DFT results

MgIn<sub>6</sub>Sn (P4/mmm) by r2SCAN → volume of the unit cell (8 atoms) 203.6 Å³
BaSrO<sub>4</sub> (Pmmm) by HSE06 → conventional cell volume 101.4 Å³, number of formula units Z 1
Ta<sub>2</sub>SbVO<sub>10</sub> (Pm) by MACE-MPA-0 (machine-learned potential) → unit cell volume (Z = 1) 171.7 Å³
Y<sub>3</sub>ThN<sub>3</sub>F<sub>2</sub> (R3m) by r2SCAN → unit cell volume (hexagonal axes) 400.7 Å³, number of atoms in the cell 27
GeZrO<sub>4</sub> (P-4m2) by PBE → unit cell volume 66.44 Å³, number of atoms in the cell 6, volume per atom 11.07 Å³
Mg<sub>4</sub>SSe<sub>3</sub> (R3m) by LDA+U → cell volume (hexagonal axes) 585.8 Å³, number of atoms in the cell 24
Pb<sub>2</sub>HfTiO<sub>6</sub> (I4mm) by r2SCAN → unit-cell volume (20 atoms) 267.6 Å³
Ba<sub>2</sub>HoSbO<sub>6</sub> (Fm-3m) by PBEsol (remark: not the ground state) → conventional cell volume (Z = 4) 591.2 Å³, volume per atom 14.78 Å³
Pb<sub>2</sub>Mg(BO<sub>3</sub>)<sub>2</sub> (C2/m) by r2SCAN → cell volume (Z = 2) 260.5 Å³
NbW<sub>2</sub>Mo<sub>4</sub> (C2/m) by r2SCAN → conventional cell volume (Z = 2) 224.7 Å³, volume per atom 16.05 Å³
ScU<sub>3</sub>O<sub>10</sub> (P-1) by r2SCAN+U → unit-cell volume 209.3 Å³, number of atoms in the cell 14
TaWS2Se2 (P3m1) by LDA → conventional cell volume 113.2 Å³, number of formula units Z 1